Calculated properties

Task: estimate the SevenNet-l3i5 (machine-learned potential) result for monoclinic TiZrMg₂O₆ (space group C2/m).
Answer: volume of the conventional unit cell 226.0 Å³, number of formula units Z 2 and volume per atom 11.30 Å³

Q: What does rev-vdW-DF2 give for trigonal Ga₂Mg₂Se₅ (space group P3̄m1)?
A: The volume of the conventional unit cell (Z = 1) is 212.5 Å³.

Q: What does r²SCAN give for GdVO4 (space group I41/amd)?
A: The volume of the conventional unit cell (24 atoms) is 330.7 Å³.

Task: estimate the r²SCAN result for tetragonal TiCaO₃ (space group I4/mcm).
Answer: volume of the conventional unit cell 223.4 Å³, number of atoms in the cell 20 and volume per atom 11.17 Å³

Q: What does PET-OMat-S (machine-learned potential) give for hexagonal Ti₂Ge (space group P6₃/mmc)?
A: The volume of the conventional unit cell is 94.99 Å³ and the number of atoms in the cell is 6.

Q: What does r2SCAN+rVV10 give for triclinic Bi₃In₄SbS₄ (space group P1)?
A: The volume of the conventional unit cell is 357.9 Å³ and the number of formula units Z is 1.

Q: What does PBE give for tetragonal Ti₂ZrHf₂N₅ (space group I4/mmm)?
A: The volume of the conventional unit cell is 221.1 Å³ and the number of formula units Z is 2.

Q: What does PBE give for cubic BiPtHo (space group F4̄3m)?
A: The volume of the conventional unit cell is 303.8 Å³ and the number of formula units Z is 4.